CsNO₂ (caesium nitrite) (space group #152) by r²SCAN => electron Fröhlich coupling constant 13.7, Fröhlich coupling constant α for holes 15.6, average energy of the polar longitudinal-optic modes 22 meV
HfMgS₅Sr₂ (space group #36) by r²SCAN => electron Fröhlich coupling constant 2.56, binding energy of the electron polaron 82 meV, polaron-renormalized electron effective mass 1.2 m_0, Fröhlich coupling constant α for holes 2.83, hole polaron binding energy 91 meV, hole effective mass including the polaron correction 1.7 m_0
fluorite-type barium difluoride by r²SCAN => electron Fröhlich coupling constant 3.97, binding energy of the electron polaron 177 meV, polaron-renormalized electron effective mass 1.3 m_0, Fröhlich coupling constant α for holes 11.4, average energy of the polar longitudinal-optic modes 42 meV
Bi3O2S3 (space group I4/mmm) by r2SCAN+rVV10 and r2SCAN => electron Fröhlich coupling constant 0.926, binding energy of the electron polaron 30 meV, average energy of the polar longitudinal-optic modes 33 meV
CaY2Te4 (space group P2/m) by r2SCAN+rVV10 and r2SCAN => electron Fröhlich coupling constant 1.06, binding energy of the electron polaron 26 meV, polaron-renormalized electron effective mass 0.47 m_0, Fröhlich coupling constant α for holes 1.06, hole polaron binding energy 26 meV, hole effective mass including the polaron correction 0.50 m_0
AlPSe₄ (space group #15) by r2SCAN+rVV10 and r2SCAN => electron Fröhlich coupling constant 0.571, binding energy of the electron polaron 26 meV, polaron-renormalized electron effective mass 0.86 m_0, Fröhlich coupling constant α for holes 0.830, hole polaron binding energy 37 meV, hole effective mass including the polaron correction 2.1 m_0
Be₃Cd₄O₁₂SeSi₃ (space group #218) by r²SCAN => electron Fröhlich coupling constant 2.01, binding energy of the electron polaron 108 meV, polaron-renormalized electron effective mass 0.61 m_0, average energy of the polar longitudinal-optic modes 52 meV
CdCl₂Cs₂O₆V₂ (space group #8) by r²SCAN => electron Fröhlich coupling constant 15.3, Fröhlich coupling constant α for holes 5.57, average energy of the polar longitudinal-optic modes 28 meV
Ca2Sb2O7 (space group Fd-3m) by r²SCAN => electron Fröhlich coupling constant 1.31, binding energy of the electron polaron 93 meV, polaron-renormalized electron effective mass 0.37 m_0, Fröhlich coupling constant α for holes 4.02, hole polaron binding energy 298 meV, hole effective mass including the polaron correction 8.2 m_0
Ca2TiO4 (space group I4/mmm) by r²SCAN => electron Fröhlich coupling constant 2.92, binding energy of the electron polaron 206 meV, Fröhlich coupling constant α for holes 3.97, hole polaron binding energy 294 meV, average energy of the polar longitudinal-optic modes 69 meV
Ba2Sc2O5 (space group P4/mmm) by r²SCAN => electron Fröhlich coupling constant 2.81, binding energy of the electron polaron 165 meV, polaron-renormalized electron effective mass 1.3 m_0, Fröhlich coupling constant α for holes 4.46, hole polaron binding energy 257 meV, average energy of the polar longitudinal-optic modes 57 meV
CaS₄Sc₂ (space group #62) by r²SCAN => electron Fröhlich coupling constant 1.52, binding energy of the electron polaron 67 meV, polaron-renormalized electron effective mass 0.93 m_0, Fröhlich coupling constant α for holes 1.71, hole polaron binding energy 77 meV, hole effective mass including the polaron correction 1.3 m_0
half-Heusler BiNiY by r²SCAN => electron Fröhlich coupling constant 0.149, binding energy of the electron polaron 3.5 meV, Fröhlich coupling constant α for holes 0.083, hole polaron binding energy 1.9 meV, hole effective mass including the polaron correction 0.29 m_0, average energy of the polar longitudinal-optic modes 24 meV
cation-ordered rock-salt trilithium niobate by r²SCAN => electron Fröhlich coupling constant 3.75, binding energy of the electron polaron 323 meV, polaron-renormalized electron effective mass 4.3 m_0, Fröhlich coupling constant α for holes 6.99, average energy of the polar longitudinal-optic modes 82 meV
Li2TeS3 (space group P21/c) by r²SCAN => electron Fröhlich coupling constant 1.21, binding energy of the electron polaron 45 meV, polaron-renormalized electron effective mass 0.44 m_0, Fröhlich coupling constant α for holes 1.12, hole polaron binding energy 41 meV, hole effective mass including the polaron correction 0.59 m_0
Cs₂P₂S₆ (space group #71) by r2SCAN+rVV10 and r2SCAN => electron Fröhlich coupling constant 2.64, binding energy of the electron polaron 57 meV, polaron-renormalized electron effective mass 1.8 m_0, Fröhlich coupling constant α for holes 3.34, hole polaron binding energy 72 meV, hole effective mass including the polaron correction 3.7 m_0
Bi₂S₃ (bismuth sulphide) (space group #12) by r2SCAN+rVV10 and r2SCAN => electron Fröhlich coupling constant 0.707, binding energy of the electron polaron 20 meV, polaron-renormalized electron effective mass 0.23 m_0, Fröhlich coupling constant α for holes 1.57, hole polaron binding energy 45 meV, hole effective mass including the polaron correction 1.3 m_0
Ba2Zn2B6O13 (space group P-1) by r²SCAN => electron Fröhlich coupling constant 3.83, binding energy of the electron polaron 170 meV, polaron-renormalized electron effective mass 1.5 m_0, average energy of the polar longitudinal-optic modes 41 meV
LaO₆ScTe (space group #163) by r²SCAN => electron Fröhlich coupling constant 3.13, binding energy of the electron polaron 195 meV, polaron-renormalized electron effective mass 1.8 m_0, Fröhlich coupling constant α for holes 5.52, average energy of the polar longitudinal-optic modes 60 meV
Cu2MoO4 (space group Fd-3m) by r²SCAN => electron Fröhlich coupling constant 0.608, binding energy of the electron polaron 20 meV, polaron-renormalized electron effective mass 1.7 m_0, average energy of the polar longitudinal-optic modes 33 meV
MgNa₂O₄Si (space group #7) by r²SCAN => electron Fröhlich coupling constant 2.23, binding energy of the electron polaron 154 meV, polaron-renormalized electron effective mass 0.70 m_0, Fröhlich coupling constant α for holes 7.96, average energy of the polar longitudinal-optic modes 67 meV
ordered ZrSe₁.₅S₀.₅ (space group #31) by r2SCAN+rVV10 and r2SCAN => electron Fröhlich coupling constant 1.62, binding energy of the electron polaron 46 meV, polaron-renormalized electron effective mass 1.1 m_0, Fröhlich coupling constant α for holes 1.02, hole polaron binding energy 30 meV, hole effective mass including the polaron correction 0.43 m_0
KNa₂O₉P₃ (space group #2) by r²SCAN => electron Fröhlich coupling constant 3.72, binding energy of the electron polaron 172 meV, polaron-renormalized electron effective mass 1.2 m_0, Fröhlich coupling constant α for holes 14.1, average energy of the polar longitudinal-optic modes 44 meV
LiIO₃ (lithium iodate) (space group #33) by r²SCAN => electron Fröhlich coupling constant 2.96, binding energy of the electron polaron 182 meV, polaron-renormalized electron effective mass 2.6 m_0, Fröhlich coupling constant α for holes 5.16, hole polaron binding energy 329 meV, average energy of the polar longitudinal-optic modes 59 meV
ordered CuAlSe₁.₅S₀.₅ (space group #5) by r²SCAN => electron Fröhlich coupling constant 0.256, binding energy of the electron polaron 11 meV, polaron-renormalized electron effective mass 0.19 m_0, Fröhlich coupling constant α for holes 0.537, hole polaron binding energy 24 meV, average energy of the polar longitudinal-optic modes 44 meV
BaHf₂O₅ (space group #12) by r²SCAN => electron Fröhlich coupling constant 4.06, binding energy of the electron polaron 227 meV, polaron-renormalized electron effective mass 3.1 m_0, average energy of the polar longitudinal-optic modes 54 meV
C₁₂H₁₀Cl₂HgN₂O₄ (space group #2) by r2SCAN+rVV10 and r2SCAN => electron Fröhlich coupling constant 7.88, average energy of the polar longitudinal-optic modes 30 meV
B2 caesium chloride by r2SCAN+rVV10 and r2SCAN => electron Fröhlich coupling constant 4.23, binding energy of the electron polaron 92 meV, polaron-renormalized electron effective mass 1.7 m_0, Fröhlich coupling constant α for holes 8.06, average energy of the polar longitudinal-optic modes 21 meV
Cd3ZnS4 (space group P-43m) by r²SCAN => electron Fröhlich coupling constant 0.554, binding energy of the electron polaron 21 meV, polaron-renormalized electron effective mass 0.18 m_0, Fröhlich coupling constant α for holes 1.28, hole polaron binding energy 49 meV, hole effective mass including the polaron correction 1.3 m_0
vacancy-ordered double perovskite cesium titanium(IV) chloride by r2SCAN+rVV10 and r2SCAN => electron Fröhlich coupling constant 6.04, Fröhlich coupling constant α for holes 5.48, hole polaron binding energy 161 meV, average energy of the polar longitudinal-optic modes 27 meV
GeO (germanous oxide) (space group #44) by r2SCAN+rVV10 and r2SCAN => electron Fröhlich coupling constant 1.60, binding energy of the electron polaron 105 meV, polaron-renormalized electron effective mass 1.1 m_0, Fröhlich coupling constant α for holes 2.06, hole polaron binding energy 136 meV, hole effective mass including the polaron correction 2.1 m_0
β-sodium lithium sulfate by r²SCAN => electron Fröhlich coupling constant 3.87, binding energy of the electron polaron 205 meV, polaron-renormalized electron effective mass 1.4 m_0, average energy of the polar longitudinal-optic modes 50 meV